First-principles data

TaVIr10 in Imm2, +3.6% biaxial strain parallel to (001)
functional: PET-OMat-S (machine-learned potential)
strain energy per atom: 64.84 meV atom⁻¹
mean in-plane normal stress in the tension-positive convention: 18.60 GPa

Pb4CdS3Se2 in I4mm, +1.5% biaxial strain parallel to (110)
functional: DFT (r2SCAN)
strain energy per atom: 4.347 meV atom⁻¹
mean in-plane normal stress in the tension-positive convention: 1.629 GPa

Sc2FeRuIn2 in Amm2, uniaxial strain ε = +3.6% along [100]
functional: DFT (r2SCAN)
strain energy per atom: 11.39 meV atom⁻¹
uniaxial tensile stress (negative in compression): 5.725 GPa

Ti3C2N in P-3m1, +2.4% uniaxial strain along [1-100], other dimensions held
functional: SevenNet-l3i5 (machine-learned potential)
strain energy per atom: 8.103 meV atom⁻¹
uniaxial tensile stress (negative in compression): 10.56 GPa

RuAl2 in I4/mmm, +2.25% strain along the [001] axis, no transverse cell relaxation
functional: HISS
strain energy per atom: 6.150 meV atom⁻¹
uniaxial tensile stress (negative in compression): 6.316 GPa

magnesium cyanamide (MgCN2) in R-3m, +2% biaxial strain parallel to (11-20)
functional: optB86b-vdW
strain energy per atom: 7.543 meV atom⁻¹
mean in-plane normal stress in the tension-positive convention: 5.568 GPa

In3GaTe2Se2 in R3m, +2.4% (0001) biaxial strain, out-of-plane dimension fixed
functional: r²SCAN+D3(BJ)
strain energy per atom: 8.841 meV atom⁻¹
mean in-plane normal stress in the tension-positive convention: 1.834 GPa

B2 CoGa in Pm-3m, -1% uniaxial strain along [001]
functional: DFT (LDA)
strain energy per atom: 0.327 meV atom⁻¹
uniaxial tensile stress (negative in compression): -1.176 GPa

Sc2GaN3 in Immm, +2.4% biaxial strain in the (001) plane, other dimensions held
functional: SG4
strain energy per atom: 18.61 meV atom⁻¹
mean in-plane normal stress in the tension-positive convention: 11.37 GPa

Cd4Te3Se in P-43m, +1.6% biaxial strain in the (001) plane
functional: PET-MAD-S 1.6 (machine-learned potential)
strain energy per atom: 1.880 meV atom⁻¹
mean in-plane normal stress in the tension-positive convention: 0.564 GPa

Cu2ZnHfS4 in I-42m, +1.6% biaxial strain parallel to (001)
functional: DFT-PBEsol
strain energy per atom: 2.497 meV atom⁻¹
mean in-plane normal stress in the tension-positive convention: 1.304 GPa

face-centered cubic iridium, +3% (110) biaxial strain, out-of-plane dimension fixed
functional: MEAM (force field)
strain energy per atom: 64.89 meV atom⁻¹
mean in-plane normal stress in the tension-positive convention: 22.54 GPa

Mg6TiO8 in Fm-3m, uniaxial strain ε = -1.5% along [001]
functional: r²SCAN+rVV10
strain energy per atom: 1.781 meV atom⁻¹
uniaxial tensile stress (negative in compression): -3.684 GPa

Ga2AsSb in P3m1, uniaxial strain ε = -1.2% along [11-20]
functional: MACE-MPA-0 (machine-learned potential)
strain energy per atom: 0.830 meV atom⁻¹
uniaxial tensile stress (negative in compression): -0.830 GPa

Fe2Co5Ni5 in C2/m, +0.5% biaxial strain parallel to (010)
functional: PET-OMat-S (machine-learned potential)
strain energy per atom: 0.405 meV atom⁻¹
mean in-plane normal stress in the tension-positive convention: 1.130 GPa

CsLaSTe in R3m, -2.4% biaxial strain parallel to (0001)
functional: DFT-PBEsol
strain energy per atom: 8.833 meV atom⁻¹
mean in-plane normal stress in the tension-positive convention: -1.569 GPa

Te2PtS6 in C2/m, +0.75% uniaxial strain along [010]
functional: rev-vdW-DF2
strain energy per atom: 0.381 meV atom⁻¹
uniaxial tensile stress (negative in compression): 0.727 GPa

MgHgS2 in P3m1, +2.25% strain along the [1-100] axis, no transverse cell relaxation
functional: PET-OMAD-S (machine-learned potential)
strain energy per atom: 3.003 meV atom⁻¹
uniaxial tensile stress (negative in compression): 1.766 GPa

orthorhombic nickel germanide, uniaxial strain ε = -1.5% along [010]
functional: DFT (r2SCAN)
remark: doubtful
strain energy per atom: 0.776 meV atom⁻¹

TiWO5 in Pmc2_1, uniaxial strain ε = -0.75% along [100]
functional: DFT-PBEsol
strain energy per atom: 0.467 meV atom⁻¹
uniaxial tensile stress (negative in compression): -1.018 GPa

ScAl3N4 in P3m1, -1% biaxial strain parallel to (0001)
functional: DFT (LDA)
strain energy per atom: 2.596 meV atom⁻¹
mean in-plane normal stress in the tension-positive convention: -3.717 GPa

CaIrO3-type magnesium metasilicate, +2.4% strain along the [100] axis, no transverse cell relaxation
functional: rigid-ion Morse (force field)
strain energy per atom: 7.505 meV atom⁻¹
uniaxial tensile stress (negative in compression): 11.12 GPa

Cd2Sn2AsSb3 in C2, -1.5% biaxial strain parallel to (100)
functional: SG4
strain energy per atom: 2.507 meV atom⁻¹
mean in-plane normal stress in the tension-positive convention: -0.787 GPa

InAl2GaSb3As in Pm, +2% (001) biaxial strain, out-of-plane dimension fixed
functional: DFT-PBEsol
strain energy per atom: 8.409 meV atom⁻¹
mean in-plane normal stress in the tension-positive convention: 2.275 GPa

BeCdSeTe in Pmm2, +0.5% biaxial strain parallel to (100)
functional: r²SCAN+D3(BJ)
strain energy per atom: 0.460 meV atom⁻¹
mean in-plane normal stress in the tension-positive convention: 0.578 GPa

Cu2HgSnTe4 in I-42m, +2.4% uniaxial strain along [001], other dimensions held
functional: SOGGA
strain energy per atom: 3.352 meV atom⁻¹
uniaxial tensile stress (negative in compression): 1.610 GPa

Sn2As2Se5 in P-3m1, under +4.5% shear between [1-100] and [0001]
functional: r²SCAN+D3(BJ)
strain energy per atom: 2.526 meV atom⁻¹
shear stress component: 0.502 GPa

chalcopyrite zinc germanium arsenide in I-42d, uniaxial strain ε = -2% along [100]
functional: SevenNet-0 (machine-learned potential)
strain energy per atom: 0.961 meV atom⁻¹
uniaxial tensile stress (negative in compression): -0.646 GPa

HfZrNi2Au in Cmmm, +2% (001) biaxial strain, out-of-plane dimension fixed
functional: PET-OMat-S (machine-learned potential)
strain energy per atom: 12.75 meV atom⁻¹
mean in-plane normal stress in the tension-positive convention: 5.835 GPa

BiTiF6 in R-3, +1.5% strain along the [0001] axis, no transverse cell relaxation
functional: PET-OMat-S (machine-learned potential)
remark: doubtful: it relaxed to a cell whose proportions differ from the given one's by over 8%
strain energy per atom: 0.319 meV atom⁻¹
uniaxial tensile stress (negative in compression): 0.425 GPa

Sn2PbGeSe2Te2 in Pm, -0.8% biaxial strain parallel to (001)
functional: rVV10
strain energy per atom: 0.898 meV atom⁻¹
mean in-plane normal stress in the tension-positive convention: -0.596 GPa

Cd3PBrI2 in Pm, +1.5% uniaxial strain along [010]
functional: CHGNet 0.3.0 (machine-learned potential)
strain energy per atom: 0.351 meV atom⁻¹
uniaxial tensile stress (negative in compression): 0.166 GPa